Computed values

Q: What does r2SCAN, harmonic give for dinickel germanide (Ni2Ge) in P$\bar{6}$2m, No. 189?
A: The upper edge divided by lower edge of the lowest-frequency gap in the r2SCAN phonon spectrum (set to 1 without a gap) is 1, the r2SCAN ZPE is 34.1 meV atom⁻¹ and the vib. entropy (298 K, r2SCAN) is 93.0 J/(mol K).

Q: What does r2SCAN, harmonic give for LuAl$_{23}$B$_{48}$ in R$\bar{3}$m, No. 166 (element: Lu)?
A: The upper edge divided by lower edge of the lowest-frequency gap in the r2SCAN phonon spectrum (set to 1 without a gap) is 1, the r2SCAN ZPE is 93.6 meV atom⁻¹, the vib. entropy (298 K, r2SCAN) is 893 J/(mol K), the r2SCAN Lu-projected mean phonon frequency ⟨ω⟩ is 157 cm-1, the Lu-sublattice mean force constant at the r2SCAN level is 332 N/m and the single-axis r.m.s. atomic displacement √⟨u²⟩ of Lu at T = 0 K (r2SCAN meta-GGA) is 0.0271 Å.

Task: estimate the harmonic phonons (r2SCAN, with PBEsol+U's Born charges) result for V$_{2}$SiO$_{4}$ in Imma, No. 74.
Answer: upper edge divided by lower edge of the lowest-frequency gap in the r2SCAN phonon spectrum (set to 1 without a gap) 1.16, r2SCAN ZPE 82.6 meV atom⁻¹, vib. entropy (298 K, r2SCAN) 101.5 J/(mol K) and C$_{V}$(298 K) from r2SCAN harmonic phonons 120.4 J/(mol K)

Task: estimate the r2SCAN, harmonic result for YIr$_{3}$B in Pm$\bar{3}$m, No. 221.
Answer: upper edge divided by lower edge of the lowest-frequency gap in the r2SCAN phonon spectrum (set to 1 without a gap) 2.56, r2SCAN ZPE 42.8 meV atom⁻¹ and vib. entropy (298 K, r2SCAN) 160.5 J/(mol K)

Q: What does r2SCAN, harmonic give for LuNbC$_{2}$ in R$\bar{3}$m, No. 166?
A: The upper edge divided by lower edge of the lowest-frequency gap in the r2SCAN phonon spectrum (set to 1 without a gap) is 1.35, the r2SCAN ZPE is 65.2 meV atom⁻¹ and the vib. entropy (298 K, r2SCAN) is 79.2 J/(mol K).

Q: What does r2SCAN, harmonic give for Sm4MgGa6Al6 in Im-3m?
A: The upper edge divided by lower edge of the lowest-frequency gap in the r2SCAN phonon spectrum (set to 1 without a gap) is 1.41, the r2SCAN ZPE is 31.1 meV atom⁻¹ and the vib. entropy (298 K, r2SCAN) is 571 J/(mol K).

Task: estimate the r2SCAN+rVV10, harmonic result for zinc dichloride (ZnCl2) in P$\bar{3}$m1, No. 164.
Answer: upper edge divided by lower edge of the lowest-frequency gap in the r2SCAN phonon spectrum (set to 1 without a gap) 1, r2SCAN ZPE 31.2 meV atom⁻¹ and vib. entropy (298 K, r2SCAN) 101.7 J/(mol K)
When ZnCl2 (tetragonal) is measured, the standard entropy is 111.5 J/(mol K) (298 K).

Task: estimate the r2SCAN, harmonic result for barium digermanate (BaGe2O5) in Cmce, No. 64.
Answer: upper edge divided by lower edge of the lowest-frequency gap in the r2SCAN phonon spectrum (set to 1 without a gap) 1.04, r2SCAN ZPE 70.2 meV atom⁻¹ and vib. entropy (298 K, r2SCAN) 151.2 J/(mol K)

Q: What does r2SCAN, harmonic give for cobalt monoboride (CoB) in Pnma, No. 62?
A: The upper edge divided by lower edge of the lowest-frequency gap in the r2SCAN phonon spectrum (set to 1 without a gap) is 1.31, the r2SCAN ZPE is 77.7 meV atom⁻¹ and the vib. entropy (298 K, r2SCAN) is 29.6 J/(mol K).
Experiment gives it a standard entropy of 30.6 J/(mol K) (298 K).

Task: estimate the r2SCAN, harmonic result for La$_{3}$Al in Pm$\bar{3}$m, No. 221.
Answer: upper edge divided by lower edge of the lowest-frequency gap in the r2SCAN phonon spectrum (set to 1 without a gap) 1.38, r2SCAN ZPE 16.0 meV atom⁻¹ and vib. entropy (298 K, r2SCAN) 206.0 J/(mol K)

Task: estimate the r2SCAN+rVV10, harmonic result for Ra$_{2}$ZrS$_{4}$ in I4/mmm, No. 139.
Answer: upper edge divided by lower edge of the lowest-frequency gap in the r2SCAN phonon spectrum (set to 1 without a gap) 1, r2SCAN ZPE 29.0 meV atom⁻¹ and vib. entropy (298 K, r2SCAN) 268.1 J/(mol K)

Q: What does r2SCAN, harmonic give for Zr$_{3}$NiAl$_{2}$N in Fd$\bar{3}$m, No. 227?
A: The upper edge divided by lower edge of the lowest-frequency gap in the r2SCAN phonon spectrum (set to 1 without a gap) is 1.03, the r2SCAN ZPE is 47.6 meV atom⁻¹ and the vib. entropy (298 K, r2SCAN) is 169.4 J/(mol K).

Q: What does r2SCAN, harmonic give for LuGaO$_{3}$ in P6$_{3}$cm, No. 185?
A: The upper edge divided by lower edge of the lowest-frequency gap in the r2SCAN phonon spectrum (set to 1 without a gap) is 1.01, the r2SCAN ZPE is 64.6 meV atom⁻¹ and the vib. entropy (298 K, r2SCAN) is 97.0 J/(mol K).

Task: estimate the r2SCAN, harmonic result for ZnMn$_{2}$Se$_{4}$ in Fd$\bar{3}$m, No. 227.
Answer: upper edge divided by lower edge of the lowest-frequency gap in the r2SCAN phonon spectrum (set to 1 without a gap) 1.06, r2SCAN ZPE 27.3 meV atom⁻¹ and vib. entropy (298 K, r2SCAN) 256.2 J/(mol K)

Task: estimate the r2SCAN, harmonic result for MnCo$_{3}$Ge$_{2}$ in P$\bar{3}$m1, No. 164.
Answer: upper edge divided by lower edge of the lowest-frequency gap in the r2SCAN phonon spectrum (set to 1 without a gap) 1, r2SCAN ZPE 37.5 meV atom⁻¹ and vib. entropy (298 K, r2SCAN) 168.0 J/(mol K)

Q: What does r2SCAN, harmonic give for Sc2NbB5 in Cmcm?
A: The upper edge divided by lower edge of the lowest-frequency gap in the r2SCAN phonon spectrum (set to 1 without a gap) is 1.06, the r2SCAN ZPE is 87.2 meV atom⁻¹ and the vib. entropy (298 K, r2SCAN) is 96.8 J/(mol K).

Q: What does r2SCAN+rVV10, harmonic give for Sr$_{3}$PbSe$_{4}$ in Pm$\bar{3}$m, No. 221?
A: The upper edge divided by lower edge of the lowest-frequency gap in the r2SCAN phonon spectrum (set to 1 without a gap) is 1, the r2SCAN ZPE is 20.5 meV atom⁻¹ and the vib. entropy (298 K, r2SCAN) is 345.6 J/(mol K).

Q: What does r2SCAN, harmonic give for magnesium molybdate (MgMoO4) in P$\bar{1}$, No. 2?
A: The upper edge divided by lower edge of the lowest-frequency gap in the r2SCAN phonon spectrum (set to 1 without a gap) is 1.01, the r2SCAN ZPE is 75.9 meV atom⁻¹ and the vib. entropy (298 K, r2SCAN) is 98.4 J/(mol K).
Experimentally, MgMoO4 (C2/m) has a standard entropy of 118.8 J/(mol K) (298 K).

Q: What does r2SCAN, harmonic give for Sr$_{3}$Ga$_{3}$Ge$_{2}$TaO$_{14}$ in P321, No. 150?
A: The upper edge divided by lower edge of the lowest-frequency gap in the r2SCAN phonon spectrum (set to 1 without a gap) is 1.1, the r2SCAN ZPE is 66.9 meV atom⁻¹ and the vib. entropy (298 K, r2SCAN) is 488 J/(mol K).

Q: What does r2SCAN, harmonic give for perovskite yttrium orthoscandate (YScO3)?
A: The upper edge divided by lower edge of the lowest-frequency gap in the r2SCAN phonon spectrum (set to 1 without a gap) is 1.05, the r2SCAN ZPE is 63.1 meV atom⁻¹ and the vib. entropy (298 K, r2SCAN) is 95.5 J/(mol K).

Task: estimate the r2SCAN+rVV10, harmonic result for Zn$_{3}$Sn$_{2}$P$_{4}$Te in I$\bar{4}$m2, No. 119.
Answer: upper edge divided by lower edge of the lowest-frequency gap in the r2SCAN phonon spectrum (set to 1 without a gap) 1.44, r2SCAN ZPE 37.6 meV atom⁻¹ and vib. entropy (298 K, r2SCAN) 317 J/(mol K)

Task: estimate the r2SCAN, harmonic result for La$_{2}$GaP in Cmcm, No. 63.
Answer: upper edge divided by lower edge of the lowest-frequency gap in the r2SCAN phonon spectrum (set to 1 without a gap) 1.09, r2SCAN ZPE 24.9 meV atom⁻¹ and vib. entropy (298 K, r2SCAN) 156.0 J/(mol K)

Task: estimate the r2SCAN+rVV10, harmonic result for ordered CdTe$_{0.5}$Se$_{0.5}$ in I$\bar{4}$2d, No. 122 (element: Te).
Answer: upper edge divided by lower edge of the lowest-frequency gap in the r2SCAN phonon spectrum (set to 1 without a gap) 1.05, r2SCAN ZPE 20.8 meV atom⁻¹, vib. entropy (298 K, r2SCAN) 90.8 J/(mol K), r2SCAN Te-projected mean phonon frequency ⟨ω⟩ 109 cm-1, Te-sublattice mean force constant at the r2SCAN level 109 N/m and single-axis r.m.s. atomic displacement √⟨u²⟩ of Te at T = 0 K (r2SCAN meta-GGA) 0.0427 Å

Q: What does harmonic phonons (r2SCAN, with PBEsol's Born charges) give for pyrochlore gadolinium titanate (Gd2Ti2O7)?
A: The upper edge divided by lower edge of the lowest-frequency gap in the r2SCAN phonon spectrum (set to 1 without a gap) is 1.14, the r2SCAN ZPE is 61.8 meV atom⁻¹, the vib. entropy (298 K, r2SCAN) is 245 J/(mol K) and the C$_{V}$(298 K) from r2SCAN harmonic phonons is 216 J/(mol K).

Q: What does r2SCAN, harmonic give for La2CdO4 in Pnma?
A: The upper edge divided by lower edge of the lowest-frequency gap in the r2SCAN phonon spectrum (set to 1 without a gap) is 1, the r2SCAN ZPE is 47.3 meV atom⁻¹ and the vib. entropy (298 K, r2SCAN) is 191.1 J/(mol K).

Q: What does r2SCAN, harmonic give for wurtzite BAs in P63mc?
A: The upper edge divided by lower edge of the lowest-frequency gap in the r2SCAN phonon spectrum (set to 1 without a gap) is 1.93, the r2SCAN ZPE is 81.7 meV atom⁻¹ and the vib. entropy (298 K, r2SCAN) is 30.8 J/(mol K).
Experimentally, BAs (F-43m) has a standard entropy of 31.5 J/(mol K) (298 K).

Task: estimate the r2SCAN, harmonic result for MgSnO$_{2}$F$_{2}$ in Pmma, No. 51 (element: Sn).
Answer: upper edge divided by lower edge of the lowest-frequency gap in the r2SCAN phonon spectrum (set to 1 without a gap) 1, r2SCAN ZPE 65.0 meV atom⁻¹, vib. entropy (298 K, r2SCAN) 112.2 J/(mol K), r2SCAN Sn-projected mean phonon frequency ⟨ω⟩ 218 cm-1, Sn-sublattice mean force constant at the r2SCAN level 454 N/m and single-axis r.m.s. atomic displacement √⟨u²⟩ of Sn at T = 0 K (r2SCAN meta-GGA) 0.0296 Å

Task: estimate the r2SCAN, harmonic result for CsCl-type MgPd in Pm$\bar{3}$m, No. 221.
Answer: upper edge divided by lower edge of the lowest-frequency gap in the r2SCAN phonon spectrum (set to 1 without a gap) 1.69, r2SCAN ZPE 33.7 meV atom⁻¹ and vib. entropy (298 K, r2SCAN) 65.0 J/(mol K)

Q: What does r2SCAN, harmonic give for Ti$_{2}$Pt$_{15}$Sn$_{3}$ in R$\bar{3}$m, No. 166?
A: The upper edge divided by lower edge of the lowest-frequency gap in the r2SCAN phonon spectrum (set to 1 without a gap) is 1, the r2SCAN ZPE is 22.0 meV atom⁻¹ and the vib. entropy (298 K, r2SCAN) is 830 J/(mol K).

Task: estimate the harmonic phonons (r2SCAN, with PBEsol+U's Born charges) result for MnTi2O6 in P42/mnm.
Answer: upper edge divided by lower edge of the lowest-frequency gap in the r2SCAN phonon spectrum (set to 1 without a gap) 1.08, r2SCAN ZPE 73.7 meV atom⁻¹, vib. entropy (298 K, r2SCAN) 143.1 J/(mol K) and C$_{V}$(298 K) from r2SCAN harmonic phonons 163.8 J/(mol K)

Task: estimate the r2SCAN+rVV10, harmonic result for Na2CdTe2 in Ibam.
Answer: upper edge divided by lower edge of the lowest-frequency gap in the r2SCAN phonon spectrum (set to 1 without a gap) 1, r2SCAN ZPE 18.9 meV atom⁻¹ and vib. entropy (298 K, r2SCAN) 232.5 J/(mol K)

Q: What does r2SCAN, harmonic give for ZrCoBe in Pnma, No. 62?
A: The upper edge divided by lower edge of the lowest-frequency gap in the r2SCAN phonon spectrum (set to 1 without a gap) is 1.74, the r2SCAN ZPE is 49.4 meV atom⁻¹, the vib. entropy (298 K, r2SCAN) is 74.4 J/(mol K) and the harmonic ρc_v(298 K) from r2SCAN is 2.619 MJ/(m³·K).